Computed values

Crystal  Symmetry  Method  Remark  Result
Zr2Te3Br  R3m  rev-vdW-DF2  -  cell volume V (hexagonal axes, 18 atoms) 523.4 Å³
orthorhombic BeCd<sub>3</sub>Se<sub>2</sub>Te<sub>2</sub>  Pmm2, #25  DFT (PBEsol)  -  cell volume V (Z = 1) 223.2 Å³; volume per atom 27.90 Å³
cubic Ba<sub>2</sub>FeSbO<sub>6</sub>  Fm-3m, #225  r²SCAN-L  not the ground state  cell volume V (40 atoms) 536.8 Å³; volume per atom 13.42 Å³
Be2CdZnS4  P3m1  DFT (PBEsol)  -  cell volume V 142.6 Å³; number of atoms in the cell 8; volume per atom 17.82 Å³
monoclinic LaY<sub>3</sub>Hf<sub>2</sub>Ta<sub>2</sub>N<sub>10</sub>  Pm, #6  r2SCAN meta-GGA  -  cell volume V 237.8 Å³; number of formula units Z 1; volume per atom 13.21 Å³
orthorhombic IrAl<sub>5</sub>  Pmmm, #47  optPBE-vdW  -  cell volume V (6 atoms) 92.45 Å³
tetragonal double perovskite Sr<sub>2</sub>GaSbO<sub>6</sub>  -  r2SCAN meta-GGA  -  cell volume V 244.0 Å³; number of formula units Z 2
GaAl2P3  P3m1  GFN1-xTB (tight binding)  -  cell volume V (Z = 1) 130.6 Å³
MnS2  Pa-3  MACE-MPA-0 (machine-learned potential)  -  cell volume V (Z = 4) 164.2 Å³
beta-cristobalite SiO<sub>2</sub>  I-42d, #122  DFT-LDA  -  cell volume V 164.6 Å³; number of atoms in the cell 12; volume per atom 13.72 Å³
orthorhombic Cu<sub>6</sub>BiAsTe<sub>8</sub>  Amm2, #38  r2SCAN meta-GGA  -  cell volume V (32 atoms) 882.8 Å³
Nb2CrAg  P4/mmm  DFT (PBEsol)  -  cell volume V (Z = 1) 63.86 Å³
orthorhombic CdGa<sub>2</sub>Se<sub>4</sub>  Fmm2, #42  PET-OMat-S (machine-learned potential)  -  cell volume V (28 atoms) 749.7 Å³
chalcopyrite AgAlS2  I-42d  rMS-RPBEl  -  cell volume V 347.1 Å³; number of atoms in the cell 16; volume per atom 21.69 Å³
rhombohedral InGa<sub>4</sub>P<sub>4</sub>Sb  R3m, #160  DFT (PBEsol)  -  cell volume V (hexagonal axes) 681.5 Å³; number of formula units Z 3; volume per atom 22.72 Å³
orthorhombic Ta<sub>2</sub>W<sub>3</sub>Ge  Cmmm, #65  BEEF-vdW  -  cell volume V 199.0 Å³; number of formula units Z 2
trigonal TlMnTe<sub>2</sub>  P-3m1, #164  r2SCAN meta-GGA  -  cell volume V (4 atoms) 117.7 Å³
hexagonal Mn<sub>4</sub>Bi<sub>3</sub>Sb  P6<sub>3</sub>/mmc, #194  r2SCAN meta-GGA  -  cell volume V (16 atoms) 379.2 Å³; volume per atom 23.70 Å³
Hf2CrIn  Cmmm  HSE06 hybrid DFT  -  cell volume V (Z = 2) 152.9 Å³
CaZnO2  R-3m  LDA+U  -  cell volume V (hexagonal axes) 176.4 Å³; number of atoms in the cell 12; volume per atom 14.70 Å³
B2 LaMg  Pm-3m  DFT (PBE)  -  cell volume V (Z = 1) 62.42 Å³; volume per atom 31.21 Å³
tetragonal GeSe<sub>2</sub>  P4<sub>2</sub>/nmc, #137  r²SCAN+rVV10  -  cell volume V (6 atoms) 153.4 Å³; volume per atom 25.57 Å³
cubic ScPb<sub>2</sub>PS<sub>6</sub>  Fm-3m, #225  optB86b-vdW  -  cell volume V (Z = 4) 838.1 Å³
hexagonal HfCo<sub>3</sub>B<sub>2</sub>  P6/mmm, #191  OFR2  -  cell volume V 59.68 Å³; number of formula units Z 1